Simulation summary

Task: estimate the r²SCAN result for the (0001) facet of ZnPdF6 (R-3) (terminated by half a layer of Zn, with 3 F beneath).
Answer: specific surface energy 0.7 J m⁻²

Task: estimate the PBEsol result for hexagonal niobium diboride.
Answer: incompressibility 302 GPa